{"compound": "tetragonal Zr4NbC5", "space_group": "I4/mmm, No. 139", "method": "r²SCAN", "⟨q_Bader⟩(Zr) [e]": 2.00, "⟨q_Bader⟩(Nb) [e]": 1.88, "⟨q_Bader⟩(C) [e]": -1.97}
{"compound": "orthorhombic Y2Mn4SnSi3", "space_group": "Amm2, No. 38", "method": "PBEsol", "min. optical phonon freq. at Γ (imag. as negative) [cm^-1]": 91.27}
{"compound": "orthorhombic SrY5", "space_group": "Amm2, No. 38", "method": "r²SCAN", "shear modulus G [GPa]": 22.6, "E-modulus [GPa]": 55.6, "Poisson's ratio ν": 0.23, "crystallographic density D_x [g cm⁻³]": 4.09, "modulus of hydrostatic compression [GPa]": 34.4, "universal elastic anisotropy (A_U)": 0.05}
{"compound": "rhombohedral NiPtTe3", "space_group": "R-3m, No. 166", "method": "r2SCAN+rVV10", "compression modulus [GPa]": 56}